Compound & Functional & Remark & Mass density of the insulator [g/cm³] & Electronic dielectric constant of the gate insulator \\
\hline
gallium nitride channel with an a-Mg$_{0.7}$Sc$_{0.3}$O$_{1.15}$ dielectric & DFT-r2SCAN & a learned potential made the glass & 3.20 & 3.33 \\
4H-SiC channel with an a-Zn$_{0.6}$Si$_{0.4}$O$_{1.4}$ dielectric & DFT-r2SCAN & a learned potential made the glass & 3.671 & 2.754 \\
single-layer tungsten diselenide channel with an a-Si$_{0.7}$P$_{0.3}$O$_{2.15}$ dielectric & DFT-r2SCAN & a learned potential made the glass; this method failed its lab check & 2.165 & 2.098 \\
4H-SiC channel with an a-Si$_{0.5}$Ti$_{0.5}$O$_{1.71}$N$_{0.19}$ dielectric & DFT-r2SCAN & a learned potential made the glass & 2.626 & 3.249 \\